Compound; Symmetry; Case; Method; Remark; Effective mass of electrons [m_0]
Ca3CoN3; P6_3/m; -; DFT (r2SCAN); -; 9.80
ordered Ba0.75Sr0.25PdTe; C2; under biaxial strain of +0.75% in the (010) plane; DFT (r2SCAN); -; 0.18
Rb2Y2PtO6; C2/m; -; DFT (r2SCAN); -; 6.10
Rb2Ag2TiSe4; C222; -; rVV10; doubtful; 0.97
Np(HPO3)2; C2/m; -; r2SCAN+rVV10; -; 9.90
YTaNi2Sn2; R3m; -; DFT (r2SCAN); -; 0.44
MgMn6(PO4)6; P1; -; r2SCAN+U; -; 9.50
GaNbO4 (gallium niobate); C2/m; under biaxial strain of +4.5% in the (001) plane; DFT-PBEsol; doubtful; 1.38